r²SCAN+rVV10 run on CaCo₂GeO₆ in R3̄, rhombohedral finished: unit cell volume (hexagonal axes, Z = 3) = 338.4 Å³
PBE+U run on Gd₃O₄Br in Cmcm, orthorhombic finished: volume of the unit cell (32 atoms) = 594.6 Å³